With DFT-r2SCAN, we obtain for Gd1 N4 Nb1 Ti1 (space group Amm2) an average volume per atom of 11.6 A^3/atom.